r²SCAN gives PbAs2O6 [#162] (600 K) a median free path (heat carriers) of 5.5 nm, a median speed (heat carriers) of 3.0 km/s and a median lifetime (heat carriers) of 1.3 ps.
HSE gives Mg on Hf's site next to a vacancy of O in HfZrO4 [Pc] (an ordered alloy) (remark: the host may rearrange around Mg_Hf–v_O(+2); a lower state of Mg_Hf–v_O(+2) may be missing) a transition level above valence band (+2/0) of 1.02 eV and a transition level below conduction band (+2/0) of 4.57 eV.
r2SCAN+rVV10 and r2SCAN predicts that AgAlP2S6 [#5] has a strongest infrared line of 558 cm-1, a strongest infrared line's intensity of 524 km/mol, a total infrared intensity of 3622 km/mol and a highest polar longitudinal frequency of 584 cm-1.
GGA-PBEsol gives V3Zn2 intermetallic [#139] (+1% [110] uniaxial strain) a volume of 13.0 Å³ per atom.
r²SCAN gives NASICON-type NaHf2(AsO4)3 a shear modulus of 44.4 GPa, a Young's modulus of 114 GPa, a Poisson ratio of 0.28, a density of 4.76 g/cm³, a hydrostatic bulk modulus of 83.0 GPa and a universal anisotropy index of 0.32.
HSE06 + spin-orbit coupling predicts that SrAuScSe3 (strontium gold scandium selenide) [#11] has a undoped Seebeck coefficient (best conducting, 300 K) of 139 μV/K, a undoped Seebeck coefficient (best conducting, 600 K) of 117 μV/K, a undoped Seebeck coefficient (best conducting, 900 K) of 100 μV/K, a undoped Seebeck coefficient (second, 300 K) of -573 μV/K, a undoped Seebeck coefficient (second, 600 K) of -360 μV/K and a undoped Seebeck coefficient (second, 900 K) of -290 μV/K.
HSE gives La2SeO5 [#39] (external pressure of 8 GPa) a theoretical band gap of 4.33 eV.
r²SCAN predicts that the Ga5Al5BiSb7As2(12-3) surface [#1] has a surface energy of 0.61 J/m².
r²SCAN gives PtSbSe [P213] a phonon energy below which half of the resistivity at 77 K lies of 11 meV.
HSE predicts that CoCr3(PO4)4 [#6] has a theoretical band gap of 2.22 eV.
HSE03 gives a gold substitutional on platinum (Au_Pt) in TiTaPtAl3 intermetallic [#38] (substitution level 1/6) a density of states within about 0.4 eV of the Fermi level of 0.341 states/eV per atom.
r²SCAN gives LiRa2RuO6 (lithium radium ruthenium oxide) [#225] a magnetic moment of 0.10 μB per atom.
r²SCAN predicts that Cr2N (chromium nitride) [#141] has a resistivity times mean free path along worst axis of 25.9 ×10⁻¹⁶ Ω m².
r2SCAN+rVV10 gives amorphous Sb19S43Se38 (remark: a learned potential made the glass) a density of 3.84 g/cm³.
SOGGA gives a neutral gallium vacancy (V_Ga) (site 2 of 3) in MgLa2Au3Ga4 intermetallic [#115] (30 atoms/cell) a density of states within about 0.4 eV of the Fermi level of 0.563 states/eV per atom.
r²SCAN predicts that the (1-10) facet of Gd2Mo4O15 (gadolinium molybdenum oxide) [#2] (outermost layer O, subsurface Gd and O, from the bulk band edges) has a surface electron affinity of 4.20 eV.
GW (G0W0@r2SCAN) gives NiSe5SF2 [#1] (remark: doubtful: the step to a band edge, which was taken from another method's bands, may not hold here) a theoretical band gap of 1.68 eV.
HSE06 + spin-orbit coupling gives the GaAs/GaAs0.4375P0.1875Sb0.375 interface, pseudomorphic on GaAs(001) an electron barrier from the first layer into the second of 0.206 eV, a hole barrier from the first layer into the second of -0.473 eV, a theoretical first layer's gap of 1.304 eV and a theoretical second layer's gap of 1.038 eV.
r2SCAN with HSE06 band edges gives ZrGe2 on a 6H-SiC(0001) substrate (remark: this method failed its lab check) an electron barrier of 1.11 eV and a hole barrier of 1.80 eV.
DD-RSH-CAM predicts that a selenium vacancy (V_Se) in MgPSeS2 [#12] has a transition level above valence band (+2/+1) of 0.49 eV, a transition level below conduction band (+2/+1) of 3.59 eV, a transition level above valence band (+1/0) of 0.68 eV and a transition level below conduction band (+1/0) of 3.41 eV.
LDA gives BeCdSn2P4 (beryllium cadmium tin phosphide) [#82] a hole mass (harmonic mean over directions) of 0.160 m_e.
r²SCAN gives In6Sn5 intermetallic [#12] an absorption of a small sphere in water (400 to 700 nm) of 6.2 μm²/μm³ and an absorption of a small sphere in water (700 to 1350 nm) of 1.6 μm²/μm³.
r²SCAN gives Ti3Sn7O20 (titanium tin oxide) [#65] a lattice thermal conductivity along a at 300 K by the Boltzmann equation in r2SCAN of 15.51 W/(m K), a lattice thermal conductivity along b at 300 K by the Boltzmann equation in r2SCAN of 14.60 W/(m K), a lattice thermal conductivity along c at 300 K by the Boltzmann equation in r2SCAN of 18.71 W/(m K), a free path beyond which half of the heat is carried at 300 K by the Boltzmann equation in r2SCAN of 58.9 nm, a mean lattice thermal conductivity with one isotope of each element at 300 K by the Boltzmann equation in r2SCAN of 16.64 W/(m K) and a share of the heat-carrying phonons' scattering that is by four-phonon collisions at 300 K by the Boltzmann equation in r2SCAN of 3.7 %.
r2SCAN+rVV10 gives VSe4 (vanadium selenide) [#15] (300 K) a median speed (heat carriers along the worst direction) of 0.99 km/s and a median lifetime (heat carriers along the worst direction) of 22 ps.